Computed values

crystal  symmetry  theory  volume [Å³ per atom]
PbNaBr₂Cl  Cmcm  r2SCAN+rVV10  27.4